intermetallic Sc2Rh4ZnGa (P4/mmm) by DFT (r2SCAN) -> conventional cell volume 118.8 Å³, number of atoms in the cell 8, volume per atom 14.85 Å³
Al5P4Sb (I-4) by PET-OMat-S (machine-learned potential) -> conventional cell volume (20 atoms) 448.4 Å³
gadolinium rhodium sulfide (GdRhS2) (P4/mmm) by DFT (PBE) -> conventional cell volume (4 atoms) 77.56 Å³, volume per atom 19.39 Å³
CoNiCu3 (Imm2) by EAM (force field) -> conventional cell volume (10 atoms) 114.8 Å³, volume per atom 11.48 Å³